Simulation summary

Q: What does DFT-r2SCAN give for Ba2AgWO6 (space group C2/m)?
A: The mh at 2° to [001] is 1.0 m0, the hole effective mass along the b axis is 1.4 m0 and the effective mass of holes at 2° to the bc-plane normal is 2.7 m0.

Q: What does DFT-r2SCAN give for Li2GdScF8 (space group #82)?
A: The mh (∥ ab) is 18 m0 and the hole effective mass along c is 16 m0.

Q: What does DFT-r2SCAN give for MnNpO4(OH)2 (space group #2)?
A: The mh* at 8° from [1−11] is 0.35 m0, the mh* at 18° from [11−1] is 1.7 m0 and the mh* at 21° from [1−1−1] is 5.9 m0.

Task: estimate the r2SCAN+rVV10 result for CsNaRuCl6 (space group #5).
Answer: hole mass along the a-axis 3.5 m0 and hole effective mass mh* normal to the (001) plane 22 m0